Calculated properties

Formula	Symmetry	Theory	Remark	Ratio of bulk to shear moduli (K/G)	v$_l$ [km/s]	v$_t$ [km/s]	Average sound speed v$_{avg}$ [km/s]	Debye temperature θ$_D$ [K]	Lower limit of lattice thermal conductivity [W/m·K]
hexagonal Nb$_3$BiTe$_3$	P6$_3$/m	r2SCAN+rVV10	metallic, and in good metals electrons carry most of the heat	1.92	3.82	2.12	2.36	236	0.51